First-principles data

With DFT-r2SCAN, we obtain for BiSnIrO6 (P-31c) a bismuth 6s occupation number per atom of 1.8, a bismuth 6s band centre (filled states only, Fermi level at zero) of -9.15 eV, a bismuth 6p occupation number per atom of 1.2, a bismuth 6p band centre (filled states only, Fermi level at zero) of -4.94 eV, a tin 5s occupation number per atom of 0.7 and a tin 5s band centre (filled states only, Fermi level at zero) of -7.27 eV.

With DFT-r2SCAN, we obtain for Ca2SeF2 (I4/mmm) a m* of holes parallel to the (001) plane of 0.48 mₑ.

Calculations on aluminum monosulfide (P2/m) with DFT-r2SCAN yield a crystal density of 2.07 g/cc, an energy above the lowest-energy combination of other phases of 40 meV per atom and an atomisation energy per atom of 4.27 eV per atom.

Calculations on the (102) surface of K2C2 (I41/acd) with DFT-r2SCAN yield a surface energy γ of 0.29 J/m2.

Calculations on a Se self-interstitial in Janus SnSeS with r2SCAN+rVV10 with HSE06 band edges (remark: further charges may be stable) yield a (4+/3+) CTL above the VBM of 0.23 eV, a (4+/3+) CTL below the CBM of 1.40 eV, a (3+/2+) CTL above the VBM of 0.57 eV, a (3+/2+) CTL below the CBM of 1.06 eV, a (2+/0) CTL above the VBM of 0.64 eV and a (2+/0) CTL below the CBM of 0.98 eV.

With MACE-MPA-0 (machine-learned potential), we obtain for CaBi2O6 (P-31m) a single-crystal elastic constant C44 of 32.35 GPa, a Poisson's ratio (Voigt–Reuss–Hill average) of 0.306, a longitudinal wave velocity of the polycrystalline aggregate of 4.393 km/s, a transverse acoustic velocity v_T in polycrystalline form of 2.321 km/s and a Debye temperature Θ_D from the average sound velocity of 310.5 K.

With DFT-r2SCAN, we obtain for CaLa2MgCo (P4/mmm) a shortest La–Co bond length of 2.60 angstrom, a shortest Ca–Co bond length of 2.90 angstrom and a shortest Ca–Mg bond length of 3.67 angstrom.

Calculations on CsHf3Bi4As (P6/mmm) with DFT-r2SCAN yield a G of 16 GPa and a Young modulus of 40 GPa.

With r2SCAN+rVV10 with HSE06 band edges, we obtain for tetragonal SnO(001) grown on cubic Ho2O3(100) (remark: 4f levels left out) a valence band step from Ho2O3 to SnO of 3.73 eV and a conduction band step from Ho2O3 to SnO of -1.57 eV.

Calculations on Ta4SiC2 (Cmcm) with DFT-r2SCAN yield a real permittivity ε′ at 633 nm of 3.1 and an imaginary part of the relative permittivity at 633 nm of 26.

Calculations on the (010) PbP2N4 surface (Pna2_1) with r2SCAN+rVV10 yield a surface energy γ of 1.40 J/m2.

With DFT-r2SCAN, we obtain for Ba4Pt2ZnCuSb4 (Imm2) (-1% uniaxial strain along [001]) a cell parameter a of 4.642 angstrom, a b-axis length of 19.61 angstrom, a cell length c of 7.899 angstrom, a crystal density of 7.184 g/cc, a mean nearest-neighbour (NN) spacing of 2.916 angstrom and a smallest first-neighbour distance of antimony of 2.623 angstrom.

With DFT-r2SCAN, we obtain for CuIn2GeO6 (Pnma) a V/N of 11.5 Å3/atom.

Calculations on Zn3CoFe8O16 (P-4m2) with r2SCAN+U (remark: without LO-TO splitting) yield a highest Γ-point phonon frequency of 662 cm-1.

Calculations on Ca2In3 (Fdd2) with DFT-r2SCAN yield a hyperbolic window width of 0.00 eV and an absorptive part ε_2 of the interband dielectric function averaged from 800 to 2500 nm of 46.

Calculations on rhombohedral NaTlO2(10-14) grown on trigonal SiO2(01-11) with r2SCAN+rVV10 with HSE06 band edges yield a valence band step from SiO2 to NaTlO2 of 1.98 eV and a conduction band step from SiO2 to NaTlO2 of -4.05 eV.